LuNi2B2C (space group I4/mmm) by r2SCAN → bulk modulus 204 GPa